{"formula": "Mo2Si3Ge", "sg": "Amm2", "xc": "AM05", "unit-cell volume [Å³]": 162.9, "number of formula units Z": 2, "volume per atom [Å³]": 13.58}
{"formula": "Pt4RhMo", "sg": "C2/m", "xc": "r²SCAN", "unit cell volume (Z = 2) [Å³]": 179.3, "volume per atom [Å³]": 14.94}
{"formula": "NbLiO3", "sg": "P4/mbm", "xc": "SCAN", "volume of the conventional unit cell (10 atoms) [Å³]": 115.6, "volume per atom [Å³]": 11.56}
{"formula": "Cs3KLi2(PO4)2", "sg": "P1", "xc": "r²SCAN", "conventional cell volume [Å³]": 255.2, "number of atoms in the cell": 16, "volume per atom [Å³]": 15.95}
{"formula": "Mn4Sc2Si5", "sg": "Ibam", "xc": "r²SCAN", "unit cell volume [Å³]": 611.2, "number of formula units Z": 4, "volume per atom [Å³]": 13.89}
{"formula": "ZnCuMnP2", "sg": "Pmc21", "xc": "r2SCAN+rVV10", "unit cell volume (20 atoms) [Å³]": 310.6}
{"formula": "V2NaO5", "sg": "Pmmn", "xc": "PBE+U", "unit cell volume (Z = 2) [Å³]": 209.8}
{"formula": "Mn6Na5Sb4As2", "sg": "Cm", "xc": "r²SCAN", "unit-cell volume [Å³]": 824.5, "number of atoms in the cell": 34, "volume per atom [Å³]": 24.25}
{"formula": "In3AuCo2Ni4", "sg": "Pm", "xc": "HSE06", "remark": "doubtful", "volume of the conventional unit cell [Å³]": 162.0, "number of formula units Z": 1}
{"formula": "Mn3NiLi2O8", "sg": "R-3m", "xc": "r2SCAN+U", "cell volume (hexagonal axes, Z = 3) [Å³]": 410.8, "volume per atom [Å³]": 9.780}
{"formula": "Mg8Cu15GeO32", "sg": "P1", "xc": "r2SCAN+U", "unit cell volume (56 atoms) [Å³]": 621.0, "volume per atom [Å³]": 11.09}
{"formula": "ZnAu3Sr4", "sg": "Pmm2", "xc": "r²SCAN", "unit-cell volume [Å³]": 238.9, "number of atoms in the cell": 8}
{"formula": "PtFeO3", "sg": "R-3", "xc": "r2SCAN+U", "unit-cell volume (hexagonal axes, Z = 6) [Å³]": 333.0}
{"formula": "ZnCdSSe", "sg": "R3m", "xc": "PET-MAD-S 1.6 (machine-learned potential)", "cell volume (hexagonal axes) [Å³]": 287.8, "number of atoms in the cell": 12}
{"formula": "Rb4Sn3GeSb2Bi2", "sg": "Cm", "xc": "HSE06", "cell volume (24 atoms) [Å³]": 933.1}
{"formula": "PtCuIrNb", "sg": "Pmmm", "xc": "HSE06", "volume of the conventional unit cell [Å³]": 58.27, "number of atoms in the cell": 4}